{"formula": "In2GaP2As", "sg": "Imm2", "xc": "DFT (PBE)", "cell volume V [Å³]": 308.0, "number of formula units Z": 2}
{"formula": "L12 Au3Pt", "sg": "Pm-3m, cubic", "xc": "DFT (LDA)", "cell volume V [Å³]": 64.70, "number of atoms in the cell": 4}
{"formula": "tetragonal CdAuZr2", "sg": "P4mm, tetragonal", "xc": "AM05", "cell volume V [Å³]": 80.56, "number of atoms in the cell": 4, "volume per atom [Å³]": 20.14}
{"formula": "triclinic Pt3La3Ge", "sg": "P-1, triclinic", "xc": "DFT (r2SCAN)", "cell volume V [Å³]": 336.1, "number of formula units Z": 2}
{"formula": "monoclinic Al4Ga2P3Sb3", "sg": "Pm, monoclinic", "xc": "PET-OMat-S (machine-learned potential)", "cell volume V (12 atoms) [Å³]": 302.6}
{"formula": "rhombohedral PtPd2Ni2", "sg": "R-3m, rhombohedral", "xc": "DFT (r2SCAN)", "cell volume V (hexagonal axes) [Å³]": 204.9, "number of atoms in the cell": 15}
{"formula": "rhombohedral GeAsTe", "sg": "R3m, rhombohedral", "xc": "r²SCAN+D4", "cell volume V (hexagonal axes, 36 atoms) [Å³]": 932.4}
{"formula": "Nb2C", "sg": "P-3m1", "xc": "MACE-MPA-0 (machine-learned potential)", "cell volume V (3 atoms) [Å³]": 42.18, "volume per atom [Å³]": 14.06}
{"formula": "tetragonal Zn3Zr2", "sg": "P4/mbm, tetragonal", "xc": "DFT (PBEsol)", "cell volume V [Å³]": 173.4, "number of formula units Z": 2}
{"formula": "hexagonal PbCu3", "sg": "P-6m2, hexagonal", "xc": "MACE-MPA-0 (machine-learned potential)", "cell volume V [Å³]": 73.40, "number of atoms in the cell": 4}
{"formula": "monoclinic Ta5Sb2As2", "sg": "C2/m, monoclinic", "xc": "DFT (PBEsol)", "cell volume V (18 atoms) [Å³]": 342.2}
{"formula": "monoclinic SnPt6Ba2Si", "sg": "C2/m, monoclinic", "xc": "DFT (r2SCAN)", "cell volume V [Å³]": 450.0, "number of formula units Z": 2, "volume per atom [Å³]": 22.50}
{"formula": "ScBi2RuO6", "sg": "R3", "xc": "SevenNet-0 (machine-learned potential)", "cell volume V (hexagonal axes, 30 atoms) [Å³]": 401.1, "volume per atom [Å³]": 13.37}
{"formula": "LiHg3", "sg": "P63/mmc", "xc": "DFT (r2SCAN)", "cell volume V [Å³]": 171.8, "number of atoms in the cell": 8, "volume per atom [Å³]": 21.48}
{"formula": "cubic ZnMgCa3", "sg": "Pm-3m, cubic", "xc": "DFT (r2SCAN)", "cell volume V [Å³]": 460.2, "number of formula units Z": 3}
{"formula": "D03 GaFe3", "xc": "DFT (PBE)", "cell volume V (16 atoms) [Å³]": 190.8}